Computed values

Cs2Hf7O15 (#12) | r²SCAN | density 6.78 g/cm³ | energy above competing phases 98 meV/atom | cohesive energy 7.12 eV/atom
Sr5CoP4 (Cmmm) | r²SCAN | density 3.38 g/cm³ | cohesive energy 3.75 eV/atom
HgZnO2 (#33) | r²SCAN | density 7.80 g/cm³
BaPbHf2O6 (Fm-3m) | r²SCAN | density 9.24 g/cm³ | cohesive energy 6.67 eV/atom
Dy4S3Br (#194) | r²SCAN | density 7.81 g/cm³ | energy above competing phases 102 meV/atom | states at Fermi level 0.43 per eV per atom
TlCdRhF6 (#149) | HSE06 | density 5.275 g/cm³ | mean distance to the nearest neighbour 2.104 Å | lattice constant a 5.697 Å | mean distance from the F site to its 2 nearest neighbours 2.116 Å
Zr2NiSi (P21/m) | r²SCAN | density 6.40 g/cm³ | energy above competing phases 47 meV/atom | cohesive energy 5.90 eV/atom | states at Fermi level 0.81 per eV per atom
Nb3Fe8Al (#156) | r²SCAN | density 7.79 g/cm³ | energy above competing phases 42 meV/atom | cohesive energy 5.09 eV/atom | states at Fermi level 0.76 per eV per atom